[PBE] LuAg2NiO4 (C2/m): volume of the unit cell (Z = 2) = 218.4 Å³